First-principles data

Ti2FeAl3 [P63/mmc] was studied in r2SCAN with spin–orbit coupling, where its magnetocrystalline anisotropy constant equals -0.47 MJ/m³ and its magnetic anisotropy energy (MAE) equals -0.26 meV per magnetic atom.
Within r2SCAN with spin–orbit coupling, Sr$_2$MgRhO$_6$ [#87] is found to have a magnetocrystalline anisotropy constant of 0.47 MJ/m³ and a magnetic anisotropy energy (MAE) of 0.36 meV per magnetic atom.
Within r2SCAN with spin–orbit coupling, Co$_2$Rh [#8] is found to have a magnetocrystalline anisotropy constant of 0.53 MJ/m³, a magnetic anisotropy energy (MAE) of 0.060 meV per magnetic atom, an anisotropy field B$_a$ of 0.90 T, a magnetic hardness parameter of 0.55, a theoretical limit of the magnetic energy product (BH)_max of 441 kJ/m³ and a magnetization due to electron spin of 1.49 T.
MnTi$_2$Te$_6$ [#164] was studied in r2SCAN with spin–orbit coupling, where its magnetocrystalline anisotropy constant equals 1.51 MJ/m³, its magnetic anisotropy energy (MAE) equals 2.3 meV per magnetic atom and its magnetization due to electron spin equals 0.15 T.
Y$_2$MnNi$_3$P$_4$ [#115] was studied in r2SCAN with spin–orbit coupling, where its magnetocrystalline anisotropy constant equals -0.17 MJ/m³ and its magnetic anisotropy energy (MAE) equals -0.16 meV per magnetic atom.
Mn3InC [Pm-3m] was studied in r2SCAN with spin–orbit coupling, where its magnetocrystalline anisotropy constant equals -1.52 MJ/m³ and its magnetic anisotropy energy (MAE) equals -0.22 meV per magnetic atom.
Cs$_3$K$_3$MnBr$_8$ [#166] was studied in r2SCAN with spin–orbit coupling, where its magnetocrystalline anisotropy constant equals 0.0032 MJ/m³, its magnetic anisotropy energy (MAE) equals 0.012 meV per magnetic atom and its magnetization due to electron spin equals 0.09 T.
Within r2SCAN with spin–orbit coupling, MgTi2Se4 [C2/m] is found to have a magnetocrystalline anisotropy constant of 0.18 MJ/m³, a magnetic anisotropy energy (MAE) of 0.081 meV per magnetic atom and a magnetization due to electron spin of 0.16 T.
Experiment gives Fe2B (I4/mcm) a magnetic anisotropy constant of 0.43 MJ/m³ (magnitude only) and a saturation magnetisation of 1.596 T (tetragonal, 293 K). CuAl2-type iron hemiboride was studied in r2SCAN with spin–orbit coupling, where its magnetocrystalline anisotropy constant equals -0.23 MJ/m³, its magnetic anisotropy energy (MAE) equals -0.019 meV per magnetic atom and its magnetization due to electron spin equals 1.97 T.
Within r2SCAN with spin–orbit coupling, MnZn$_2$Al [#123] is found to have a magnetocrystalline anisotropy constant of 0.16 MJ/m³, a magnetic anisotropy energy (MAE) of 0.055 meV per magnetic atom, an anisotropy field B$_a$ of 0.63 T, a magnetic hardness parameter of 0.71, a theoretical limit of the magnetic energy product (BH)_max of 79 kJ/m³ and a magnetization due to electron spin of 0.63 T.
Within r2SCAN with spin–orbit coupling, Hf5Mn4Zn [P4/mmm] is found to have a magnetocrystalline anisotropy constant of 13.0 MJ/m³, a magnetic anisotropy energy (MAE) of 7.0 meV per magnetic atom, an anisotropy field B$_a$ of 85 T, a magnetic hardness parameter of 10.50, a theoretical limit of the magnetic energy product (BH)_max of 30 kJ/m³ and a magnetization due to electron spin of 0.39 T.
Within r2SCAN with spin–orbit coupling, Co$_2$Pd$_2$Pt$_5$ [#2] is found to have a magnetocrystalline anisotropy constant of 6.27 MJ/m³, an anisotropy field B$_a$ of 26 T, a magnetic hardness parameter of 4.58, a theoretical limit of the magnetic energy product (BH)_max of 75 kJ/m³ and a magnetization due to electron spin of 0.61 T.
Ca$_2$NiMnO$_6$ [#149] was studied in r2SCAN with spin–orbit coupling, where its magnetocrystalline anisotropy constant equals -0.35 MJ/m³, its magnetic anisotropy energy (MAE) equals -0.27 meV per magnetic atom and its magnetization due to electron spin equals 0.28 T.
Within r2SCAN with spin–orbit coupling, VFeIrGa [#216] is found to have a magnetocrystalline anisotropy constant of -4.52 MJ/m³ and a magnetic anisotropy energy (MAE) of -1.5 meV per magnetic atom.
Within r2SCAN with spin–orbit coupling, Ni$_2$PtAl [#119] is found to have a magnetocrystalline anisotropy constant of 1.90 MJ/m³, a magnetic anisotropy energy (MAE) of 0.29 meV per magnetic atom, an anisotropy field B$_a$ of 21 T, a magnetic hardness parameter of 6.94, a theoretical limit of the magnetic energy product (BH)_max of 10 kJ/m³ and a magnetization due to electron spin of 0.22 T.
Within r2SCAN with spin–orbit coupling, Mn$_2$Ir$_6$B [#225] is found to have a magnetocrystalline anisotropy constant of -18.5 MJ/m³ and a magnetic anisotropy energy (MAE) of -7.1 meV per magnetic atom.
Mn3RhTe8 [R-3m] was studied in r2SCAN with spin–orbit coupling, where its magnetocrystalline anisotropy constant equals 1.46 MJ/m³, its magnetic anisotropy energy (MAE) equals 0.97 meV per magnetic atom, its anisotropy field B$_a$ equals 11 T, its magnetic hardness parameter equals 4.20, its theoretical limit of the magnetic energy product (BH)_max equals 21 kJ/m³ and its magnetization due to electron spin equals 0.32 T.
Ca$_2$RhRuO$_6$ [#14] was studied in r2SCAN with spin–orbit coupling, where its magnetocrystalline anisotropy constant equals 0.16 MJ/m³, its magnetic anisotropy energy (MAE) equals 0.11 meV per magnetic atom, its anisotropy field B$_a$ equals 1.3 T, its magnetic hardness parameter equals 1.43, its theoretical limit of the magnetic energy product (BH)_max equals 19 kJ/m³ and its magnetization due to electron spin equals 0.31 T.
Within r2SCAN with spin–orbit coupling, Mn$_3$B$_4$ [#71] is found to have a magnetocrystalline anisotropy constant of 0.27 MJ/m³, a magnetic anisotropy energy (MAE) of 0.031 meV per magnetic atom, an anisotropy field B$_a$ of 0.46 T, a magnetic hardness parameter of 0.40, a theoretical limit of the magnetic energy product (BH)_max of 359 kJ/m³ and a magnetization due to electron spin of 1.44 T.
Within r2SCAN with spin–orbit coupling, BaCr(PO$_4$)$_2$ [#147] is found to have a magnetocrystalline anisotropy constant of -0.25 MJ/m³, a magnetic anisotropy energy (MAE) of -0.24 meV per magnetic atom and a magnetization due to electron spin of 0.15 T.
MnSbSe2Cl [C2/m] was studied in r2SCAN with spin–orbit coupling, where its magnetocrystalline anisotropy constant equals 0.0092 MJ/m³.
TiNi$_4$P$_2$ [#136] was studied in r2SCAN with spin–orbit coupling, where its magnetocrystalline anisotropy constant equals -0.060 MJ/m³, its magnetic anisotropy energy (MAE) equals -0.030 meV per magnetic atom and its magnetization due to electron spin equals 0.10 T.
Mn$_3$CoPt$_{12}$ [#123] was studied in r2SCAN with spin–orbit coupling, where its magnetocrystalline anisotropy constant equals 0.71 MJ/m³, its magnetic anisotropy energy (MAE) equals 0.26 meV per magnetic atom, its anisotropy field B$_a$ equals 2.1 T, its magnetic hardness parameter equals 1.11, its theoretical limit of the magnetic energy product (BH)_max equals 146 kJ/m³ and its magnetization due to electron spin equals 0.86 T.
TaMn$_2$ Laves phase was studied in r2SCAN with spin–orbit coupling, where its magnetocrystalline anisotropy constant equals 6.37 MJ/m³ and its magnetic anisotropy energy (MAE) equals 0.85 meV per magnetic atom.
Within r2SCAN with spin–orbit coupling, Y$_2$MnRh$_3$ [#166] is found to have a magnetocrystalline anisotropy constant of 0.20 MJ/m³ and a magnetic anisotropy energy (MAE) of 0.14 meV per magnetic atom.
FeCoAlGe [#216] was studied in r2SCAN with spin–orbit coupling, where its magnetocrystalline anisotropy constant equals 0.68 MJ/m³.
Ca$_2$CoGa$_3$ [#194] was studied in r2SCAN with spin–orbit coupling, where its magnetocrystalline anisotropy constant equals -0.41 MJ/m³ and its magnetic anisotropy energy (MAE) equals -0.29 meV per magnetic atom.
Within r2SCAN with spin–orbit coupling, YGaIrO$_6$ [#163] is found to have a magnetocrystalline anisotropy constant of 8.22 MJ/m³ and a magnetic anisotropy energy (MAE) of 5.6 meV per magnetic atom.